First-principles data

| Formula | Space group | Functional | Result |
|---|---|---|---|
| C<sub>14</sub>H<sub>8</sub>Se<sub>2</sub> | #14 | rVV10 | volume of the conventional unit cell 550.0 Å³; number of atoms in the cell 48; volume per atom 11.46 Å³ |
| ordered Sn<sub>0.1</sub>Si<sub>0.9</sub> | #8 | MACE-MPA-0 (machine-learned potential) | volume of the conventional unit cell 436.7 Å³; number of atoms in the cell 20 |
| ordered In<sub>0.5</sub>Ga<sub>0.5</sub>N | #216 | PET-MAD-S 1.6 (machine-learned potential) | volume of the conventional unit cell (64 atoms) 861.4 Å³; volume per atom 13.46 Å³ |
| LaAuTl2 | I4/mmm | r2SCAN+rVV10 | volume of the conventional unit cell (Z = 4) 417.0 Å³ |
| Y<sub>3</sub>PBi<sub>2</sub> | #164 | r²SCAN | volume of the conventional unit cell (6 atoms) 170.3 Å³; volume per atom 28.39 Å³ |
| Au3N | Pm-3m | LDA | volume of the conventional unit cell (4 atoms) 75.82 Å³; volume per atom 18.96 Å³ |
| Ni<sub>16</sub>Ti<sub>7</sub>SnO<sub>32</sub> | #215 | HSE | volume of the conventional unit cell 583.5 Å³; number of atoms in the cell 56; volume per atom 10.42 Å³ |
| ZrTi5N6 | P4/mmm | GFN1-xTB (tight binding) | volume of the conventional unit cell 111.5 Å³; number of atoms in the cell 12 |
| Sc<sub>3</sub>ZrAu<sub>2</sub> | #123 | GGA-PBEsol | volume of the conventional unit cell (Z = 1) 120.8 Å³ |
| MgZn<sub>2</sub>In<sub>2</sub>O<sub>6</sub> | #160 | SevenNet-l3i5 (machine-learned potential) | volume of the conventional unit cell (hexagonal axes, 33 atoms) 437.6 Å³ |
| CrZrO<sub>4</sub> | #1 | r2SCAN+U | volume of the conventional unit cell 266.6 Å³; number of atoms in the cell 24; volume per atom 11.11 Å³ |
| LaYSc<sub>2</sub>O<sub>6</sub> | #123 | GGA-PBEsol | volume of the conventional unit cell 128.1 Å³; number of atoms in the cell 10 |
| NdPtIn | #189 | GGA-PBEsol | volume of the conventional unit cell (Z = 3) 199.9 Å³; volume per atom 22.21 Å³ |
| BeGa2O4 | I-42d | r²SCAN | volume of the conventional unit cell 281.1 Å³; number of atoms in the cell 28; volume per atom 10.04 Å³ |
| TaMoO<sub>4</sub> | #14 | GGA-PBE | volume of the conventional unit cell (12 atoms) 131.7 Å³ |
| Co<sub>2</sub>CuAl | #123 | GGA-PBEsol | volume of the conventional unit cell 44.24 Å³; number of atoms in the cell 4 |